According to r2SCAN and r2SCAN+rVV10, gamma-SeO2 [Pmc21] (remark: signs depend on the cell's orientation) has an electrons' part of the Pockels coefficient (r51) of -1.54 pm/V, an electrons' part of the Pockels coefficient (r33) of -2.30 pm/V, an electrons' part of the Pockels coefficient (r13) of -1.10 pm/V, an electrons' part of the Pockels coefficient (r42) of -0.47 pm/V and an electrons' part of the Pockels coefficient (r23) of -0.40 pm/V.
According to DFT-PBEsol, VMoB3 [C2/m] has a calculated band gap of 0.00 eV.
According to DFT-r2SCAN, Y4CNS2 [P2/m] has a unscreened plasma energy of free electrons of 4.02 eV, a least unscreened plasma energy over polarisations of 3.75 eV, a lowest plasmon of 1.37 eV, a width of clear window above plasmon of 0.41 eV, a sunlight absorbed by an opaque piece of 62 % and a daylight through a 10 nm film of 62 %.
According to DFT-r2SCAN, LaPt2In5 [Immm] has a field gradient Vzz (La) of 18.0 ×10²¹ V/m², a field gradient's asymmetry (La) of 0.21, a quadrupole coupling size (La) of 89.6 MHz and a highest NQR line (La) of 19.1 MHz.
According to r2SCAN+U, CrV3O9 [C2/c] has a gap slope with pressure of -50.3 meV/GPa, a calculated gap slope with log volume of 2.14 eV, a calculated least direct gap slope with log volume of 2.00 eV, a log moment slope with log volume of 0.07 and a hydrostatic bulk modulus of 42.5 GPa.
According to r2SCAN + SOC, MnPt2O6 [P-31m] has a magnetic anisotropy constant of 1.41 MJ/m³ and a magnetic anisotropy energy of 0.80 meV per magnetic atom.
According to DFT-PBEsol, TiV2CrN4 [Cmmm] (remark: doubtful) has a volume of 8.7 Å³ per atom.
According to r2SCAN + SOC, ordered Rb0.8Na0.2I [R-3m] has a valence spin splitting of 0.00 meV, a valence spin splitting coefficient α of 0.00 eV Å, a conduction spin splitting of 0.00 meV and a conduction spin splitting coefficient α of 0.00 eV Å.